Q: What does r2SCAN+rVV10 give for Ba₂Cr₄GeSe₁₀ (P1̄, #2)?
A: The unit-cell volume is 823.1 Å³ and the number of formula units Z is 2.

Task: estimate the HSE result for Hf3Zr2RuN6 (P3m1).
Answer: unit cell volume (Z = 1) 143.1 Å³